Computed values

- VWSn (I4/mmm, #139): r2SCAN unit cell volume (Z = 4) 215.8 Å³, volume per atom 17.98 Å³